Simulation summary

Pr3Rh2Sn7 (Cmmm)
functional: DFT-r2SCAN
remark: 4f moments left out
total spin moment: 0.00 μB per formula unit

K2PbOTe (P-1)
functional: DFT-r2SCAN
net moment per formula unit: 0.00 μB

Ni$_{4}$Co$_{3}$RuGe$_{4}$ (#156)
functional: DFT-PBEsol
remark: another spin order may be lower
net magnetic moment: 0.92 μB/formula unit

CuSiO (#1)
functional: DFT-r2SCAN
net moment per formula unit: 0.00 μB

Ni$_{2}$Te (#129)
functional: DFT-r2SCAN
magnetic moment per formula unit: 0.00 μB

B2 MnNi (#221)
functional: DFT (LDA)
total spin moment per formula unit: 4.15 μB

CdCu$_{2}$Pr$_{2}$ (#12)
functional: DFT-r2SCAN
remark: 4f moments left out
net moment per formula unit: 0.00 μB

Pd4SnSi (Pmc21)
functional: r2SCAN+rVV10
magnetic moment: 0.00 μB/formula unit

MnSb$_{4}$ (#12)
functional: r2SCAN+rVV10
M$_{tot}$ per f.u.: 0.00 μB

CsICl2 (R-3m)
functional: DFT-PBE
net moment: 0.00 μB/formula unit

PtGd (#62)
functional: DFT-r2SCAN
magnetic moment per formula unit: 7.29 μB

Ni$_{3}$PdSi$_{6}$ (#166)
functional: DFT-PBE
magnetic moment: 0.00 μB/formula unit

MnRh2Al3 (P4/mmm)
functional: r2SCAN+SOC
magnetic moment per formula unit: 2.65 μB

Co$_{13}$Ti$_{3}$ (#187)
functional: DFT-r2SCAN
remark: doubtful; another spin order may be lower
total magnetic moment per formula unit: 16.52 μB

FeNiTi2O6 (R3)
functional: DFT-PBEsol
remark: another spin order may be lower
net magnetic moment: 6.0 μB/formula unit

BaLiB$_{8}$ (#129)
functional: DFT-r2SCAN
M$_{tot}$: 0.00 μB per formula unit

Sn$_{7}$Ir$_{3}$ (#229)
functional: r2SCAN+rVV10
magnetic moment: 0.00 μB/formula unit

TiGaCs$_{2}$Br$_{6}$ (#71)
functional: r2SCAN+U+rVV10
total magnetic moment: 0.00 μB/formula unit

Sn$_{2}$ZnIr$_{2}$Ti$_{2}$ (#122)
functional: DFT-r2SCAN
total magnetic moment per formula unit: 0.00 μB

VMgO$_{2}$ (#12)
functional: PBE+D3
M$_{tot}$: 0.00 μB per formula unit

Sr2FeCuP2 (P-6m2)
functional: r2SCAN+SOC
remark: not the ground state
total magnetic moment: 3.12 μB per formula unit

Bi$_{8}$Mg$_{4}$Eu$_{3}$Sr (#38)
functional: HSEsol
remark: another spin order may be lower
total magnetic moment per formula unit: 20.99 μB

VTa$_{3}$ (#25)
functional: DFT-r2SCAN
remark: the magnetic order is undecided
total spin moment: 0.05 μB per formula unit

AlCu$_{2}$Mo (#216)
functional: AM05
net moment: 0.01 μB/formula unit